First-principles data

HfZr4Zn3 (P4/mmm) / DFT (PBEsol) / unit cell volume (Z = 1) 151.5 Å³ / volume per atom 18.94 Å³
MgScAg10 (Imm2) / DFT (r2SCAN) / unit cell volume 424.3 Å³ / number of atoms in the cell 24
SiGe (P-6m2) / hybrid DFT (HSE06) / unit cell volume 85.29 Å³ / number of atoms in the cell 4
Ba3PtO4 (I4/mmm, No. 139) / MACE-MPA-0 (machine-learned potential) / cell volume 305.8 Å³ / number of formula units Z 2 / volume per atom 19.11 Å³
Ag3PtCu2Al10 (Amm2, No. 38) / EAM (force field) / volume of the unit cell (32 atoms) 508.1 Å³ / volume per atom 15.88 Å³
Ti3V3C4Si2 (P3m1, No. 156) / AM05 / unit cell volume 131.7 Å³ / number of atoms in the cell 12
Ta7HgS2 (P4/mmm, No. 123) / r²SCAN+rVV10 / volume of the conventional unit cell (10 atoms) 185.7 Å³
NaLaHf2O6 (Imm2, No. 44) / DFT (PBEsol) / conventional cell volume (20 atoms) 260.8 Å³
AgSbS3 (C2/m) / PET-MAD-S 1.6 (machine-learned potential) / volume of the unit cell (20 atoms) 514.2 Å³
β-Ag2Te (P21/c) / SevenNet-l3i5 (machine-learned potential) / cell volume (Z = 4) 281.8 Å³
VMnO4 (Cmmm) / SevenNet-0 (machine-learned potential) / unit cell volume (Z = 2) 127.9 Å³
Cu7Ag (Fm-3m) / EAM (force field) / conventional cell volume 405.3 Å³ / number of atoms in the cell 32 / volume per atom 12.67 Å³